First-principles data

Within MACE-MPA-0+D3(BJ) (machine-learned potential), rock-salt CaS is found to have a volume of the conventional unit cell (Z = 4) of 179.9 Å³.